Calculations on Pd4Mg2La3 (space group C2/m, monoclinic) with DFT-r2SCAN yield a resistivity × MFP, worst axis of 27.2 ×10⁻¹⁶ Ω m². With r2SCAN+U, we obtain for MgNiCoO4 (space group Imma) a resistivity × MFP, worst axis of 321 ×10⁻¹⁶ Ω m² and a transport spin polarization of 100 %. Calculations on Cd2BiAg3O6 (space group C2/m, monoclinic) with DFT-r2SCAN yield a resistivity × MFP, worst axis of 635 ×10⁻¹⁶ Ω m². Calculations on AlFe2Ge (space group P4/mmm, tetragonal) with DFT-r2SCAN yield a resistivity × MFP, worst axis of 19.1 ×10⁻¹⁶ Ω m². Calculations on TiIr6Zn5 (space group Immm) with DFT-r2SCAN yield a resistivity × MFP, worst axis of 17.1 ×10⁻¹⁶ Ω m². With DFT-r2SCAN, we obtain for PdRh6Ti5 (space group Immm, orthorhombic) a resistivity × MFP, worst axis of 24.4 ×10⁻¹⁶ Ω m². With DFT-r2SCAN, we obtain for SrRhAgGe (space group P4/nmm) a resistivity × MFP, worst axis of 26.1 ×10⁻¹⁶ Ω m². Calculations on Ca2Pt3 (space group Cmce) with DFT-r2SCAN yield a resistivity × MFP, worst axis of 48.2 ×10⁻¹⁶ Ω m². With DFT-r2SCAN, we obtain for Ir4CoY2P3 (space group P-4m2, tetragonal) a resistivity × MFP, worst axis of 400 ×10⁻¹⁶ Ω m². Calculations on Ga2Cr3TiC2 (space group P3m1, trigonal) with DFT-r2SCAN yield a resistivity × MFP, worst axis of 884 ×10⁻¹⁶ Ω m². With DFT-r2SCAN, we obtain for ordered In0.5Ga3.5Sn (space group Cmmm, orthorhombic) a resistivity × MFP, worst axis of 12.9 ×10⁻¹⁶ Ω m². Calculations on CoRhPt2 (space group P4mm) with DFT-r2SCAN yield a resistivity × MFP, worst axis of 9.46 ×10⁻¹⁶ Ω m² and a transport spin polarization of 10 %. Calculations on Sc3TiFe8 (space group R3m) with DFT-r2SCAN yield a resistivity × MFP, worst axis of 25.8 ×10⁻¹⁶ Ω m² and a transport spin polarization of 65 %. Calculations on GaAu2Ca2 (space group Immm, orthorhombic) with DFT-r2SCAN yield a resistivity × MFP, worst axis of 27.2 ×10⁻¹⁶ Ω m². With DFT-r2SCAN, we obtain for Pt3Rh13 (space group Amm2, orthorhombic) a resistivity × MFP, worst axis of 5.33 ×10⁻¹⁶ Ω m². Calculations on Ti3Mn8In (space group Cm) with DFT-r2SCAN yield a resistivity × MFP, worst axis of 80.3 ×10⁻¹⁶ Ω m². Calculations on Rh2LaP2 (space group P4/nmm, tetragonal) with DFT-r2SCAN yield a resistivity × MFP, worst axis of 37.0 ×10⁻¹⁶ Ω m². With DFT-r2SCAN, we obtain for Sn2InSc (space group P4/mmm, tetragonal) a resistivity × MFP, worst axis of 12.5 ×10⁻¹⁶ Ω m². With DFT-r2SCAN, we obtain for Co6MnCr5 (space group Cmmm, orthorhombic) a resistivity × MFP, worst axis of 14.7 ×10⁻¹⁶ Ω m² and a transport spin polarization of 55 %. Calculations on Ti6VTe2 (space group P-62m) with DFT-r2SCAN yield a resistivity × MFP, worst axis of 58.3 ×10⁻¹⁶ Ω m² and a transport spin polarization of 76 %. With DFT-r2SCAN, we obtain for PdRh3Ba2Sb4 (space group P-4m2, tetragonal) a resistivity × MFP, worst axis of 43.1 ×10⁻¹⁶ Ω m². With DFT-r2SCAN, we obtain for In2IrSr2 (space group C2/m, monoclinic) a resistivity × MFP, worst axis of 55.3 ×10⁻¹⁶ Ω m². With DFT-r2SCAN, we obtain for Rh9La2B6 (space group P6/mmm, hexagonal) a resistivity × MFP, worst axis of 28.9 ×10⁻¹⁶ Ω m². With DFT-r2SCAN, we obtain for Y2CoIr4Si3 (space group P-4m2) a resistivity × MFP, worst axis of 37.6 ×10⁻¹⁶ Ω m² and a transport spin polarization of 31 %.